DFT results

compound, space group, system, method, result
lanthanum zirconium oxide La₄Zr₃O₁₂, No. 2, -, DFT-r2SCAN, volume per atom 14.8 Å3/atom
WMnFeAl, F-43m, +1% biaxial strain in the (001) plane, SevenNet-0 (machine-learned potential), E_strain 1.422 meV/atom; mean biaxial stress (tension positive) 1.832 GPa
tellurium dibromide (TeBr₂), No. 1, (013) slab, r2SCAN+rVV10, surface energy γ 0.15 J/m²
magnesium cadmium phosphide MgCdP₄, No. 22, -, r2SCAN+rVV10, shear modulus of elasticity 26 GPa; Young's modulus E 67 GPa